Simulation summary

monoclinic ordered Sn₀.₅Si₀.₅O₂ (space group P2) by MACE-MPA-0 (machine-learned potential) → volume of the unit cell (18 atoms) 266.3 Å³, volume per atom 14.79 Å³
CaSi4O9 (space group C2) by r²SCAN → volume of the unit cell (Z = 2) 296.5 Å³
tetragonal Li₂RbAsS₄ (space group I-42m) by r2SCAN+rVV10 → volume of the unit cell 368.6 Å³, number of atoms in the cell 16
tetragonal Hf₅Te₄ (space group I4/m) by r²SCAN → volume of the unit cell 436.0 Å³, number of formula units Z 2, volume per atom 24.22 Å³
tetragonal Cu₂LuLaO₂S₂ (space group P4mm) by HSE06 → volume of the unit cell 127.3 Å³, number of formula units Z 1
monoclinic In₃GaO₆ (space group Cm) by MACE-MPA-0 (machine-learned potential) → volume of the unit cell 259.4 Å³, number of formula units Z 2
trigonal Li₆NCl₃ (space group P-3m1) by MACE-MPA-0 (machine-learned potential) → volume of the unit cell 143.2 Å³, number of formula units Z 1
rhombohedral ScTiBr₆ (space group R-3) by PET-OMat-S (machine-learned potential) → volume of the unit cell (hexagonal axes, 24 atoms) 698.9 Å³
SnIrTe (space group P21/c) by r2SCAN+rVV10 → volume of the unit cell 269.0 Å³, number of atoms in the cell 12
tetragonal AuLu₂O₂ (space group I4/mmm) by MACE-MPA-0 (machine-learned potential) (remark: doubtful: it relaxed to a cell whose proportions differ from the given one's by over 8%) → volume of the unit cell 174.7 Å³, number of formula units Z 2
3C-SiC (space group F-43m) by PBEsol → volume of the unit cell 83.14 Å³, number of atoms in the cell 8
rhombohedral Ru₆GeAs (space group R-3m) by PBEsol → volume of the unit cell (hexagonal axes, 24 atoms) 331.6 Å³
monoclinic TaTiLaSrO₄N₂ (space group P2₁) by HSE06 → volume of the unit cell 251.8 Å³, number of atoms in the cell 20
monoclinic Mn₂Pb₂STe₃ (space group C2/m) by MACE-MPA-0 (machine-learned potential) (remark: not the ground state) → volume of the unit cell 440.4 Å³, number of formula units Z 2, volume per atom 27.53 Å³
rhombohedral Zr₄Lu₃O₁₂ (space group R3) by r²SCAN → volume of the unit cell (hexagonal axes) 713.1 Å³, number of formula units Z 3
monoclinic VTl₂RbF₆ (space group P2₁/c) by r2SCAN+U → volume of the unit cell (20 atoms) 374.6 Å³, volume per atom 18.73 Å³
orthorhombic NiLa₂Ge₃ (space group Fmmm) by r²SCAN → volume of the unit cell 1071 Å³, number of atoms in the cell 48
tetragonal ordered CaSe₀.₂₅Te₀.₇₅ (space group P-4m2) by PBEsol → volume of the unit cell 283.6 Å³, number of atoms in the cell 8
tetragonal PtCaSi (space group P4/nmm) by LAK → volume of the unit cell (6 atoms) 124.3 Å³, volume per atom 20.72 Å³
trigonal HfSSe (space group P3m1) by LDA → volume of the unit cell 65.82 Å³, number of atoms in the cell 3
tetragonal ZnBeGe₂N₄ (space group I-4) by HSE06 → volume of the unit cell 163.4 Å³, number of atoms in the cell 16
tetragonal KPo₄Te₃ (space group P4/mmm) by r2SCAN+rVV10 → volume of the unit cell (Z = 1) 284.7 Å³, volume per atom 35.59 Å³
tetragonal ordered Ta₀.₅Nb₀.₅C (space group P4/mmm) by PW91 → volume of the unit cell 44.87 Å³, number of atoms in the cell 4
B1 NbC by LDA → volume of the unit cell 86.09 Å³, number of formula units Z 4